Simulation summary

According to LDA, hexagonal ordered Pd$_{2}$In$_{0.5}$Ga$_{0.5}$ in #187 has a volume of the conventional unit cell of 89.66 Å³ and a number of atoms in the cell of 6. According to r²SCAN+U, orthorhombic Pb$_{2}$NpO$_{5}$ in #71 has a volume of the conventional unit cell (16 atoms) of 262.4 Å³. At the PBE level, sanmartinite (zinc tungstate) shows a volume of the conventional unit cell of 137.2 Å³ and a number of formula units Z of 2. According to PET-OMat-S+D3(BJ) (machine-learned potential), tetragonal silicon diselenide in #115 has a volume of the conventional unit cell (Z = 1) of 72.44 Å³. According to BLYP, tetragonal lithium lutetium fluoride has a volume of the conventional unit cell (24 atoms) of 292.3 Å³. According to r²SCAN-L, HfV2In4 in I4/mmm has a volume of the conventional unit cell of 271.7 Å³ and a number of formula units Z of 2. According to PET-OMAD-S (machine-learned potential), orthorhombic PtPd$_{4}$AgAu$_{3}$ in #44 has a volume of the conventional unit cell (18 atoms) of 279.8 Å³ and a volume per atom of 15.55 Å³. According to r²SCAN, monoclinic Cd$_{2}$Sn$_{3}$O$_{8}$ in #12 has a volume of the conventional unit cell (Z = 2) of 355.6 Å³. According to r²SCAN, cubic Ni$_{2}$NbIn in #225 has a volume of the conventional unit cell (Z = 4) of 231.4 Å³. According to r²SCAN, cubic Ba$_{2}$AuSb in #225 has a volume of the conventional unit cell of 565.2 Å³ and a number of formula units Z of 4. At the PET-MAD-S 1.6 (machine-learned potential) level, hexagonal lithium peroxide in #187 shows a volume of the conventional unit cell (4 atoms) of 32.55 Å³. At the PET-OMat-S (machine-learned potential) level, TiMoSi2 in P-6m2 shows a volume of the conventional unit cell of 59.99 Å³, a number of formula units Z of 1 and a volume per atom of 15.00 Å³. At the PBE+D3(BJ) level, InSe in R3m shows a volume of the conventional unit cell (hexagonal axes, Z = 6) of 348.3 Å³. According to r²SCAN+rVV10, orthorhombic Er$_{2}$InSe in #63 has a volume of the conventional unit cell of 394.4 Å³ and a number of formula units Z of 4. According to CHGNet 0.3.0 (machine-learned potential), 4H-silicon has a volume of the conventional unit cell (8 atoms) of 162.7 Å³ and a volume per atom of 20.34 Å³. At the MACE-MPA-0 (machine-learned potential) level, tetragonal Y$_{4}$Au$_{3}$Zn in #123 shows a volume of the conventional unit cell of 187.1 Å³ and a number of formula units Z of 1.